At the r²SCAN level, CsRb2K2Br5 (space group Immm, no. 71) shows a density of 3.17 g/cm³, an energy above competing phases of 11 meV/atom and a cohesive energy of 3.04 eV/atom.